Calculated properties

We ran PBEsol on BaCl2 (Pnma) and found that its unit cell volume is 338.6 Å³, its number of formula units Z is 4 and its volume per atom is 28.21 Å³.

When tetragonal ordered Si0.75Ge0.25 (P-4m2, no. 115) is calculated with revTPSS, the unit cell volume (4 atoms) is 83.14 Å³.